DFT results

the study of adsorption in HSE06+D4 (starting from r2SCAN's structures) predicts that an AlMoSi(010) slab in Fdd2 has an adsorption energy of H by HSE06+D4 of -0.60 eV, an adsorption energy of N by HSE06+D4 of -1.31 eV and an adsorption energy of H less that of N by HSE06+D4 of 0.71 eV. the study of adsorption in HSE06+D4 (starting from r2SCAN's structures) predicts that an IrSr₂Si(100) slab in Pnma has an adsorption energy of H by HSE06+D4 of -0.79 eV, an adsorption energy of CO by HSE06+D4 of -2.48 eV and an adsorption energy of H less that of CO by HSE06+D4 of 1.69 eV. the study of adsorption in HSE06+D4 (starting from r2SCAN's structures) predicts that a Zn₃TeS₂(110) slab in Cmc2₁ has an adsorption energy of H by HSE06+D4 of 1.73 eV.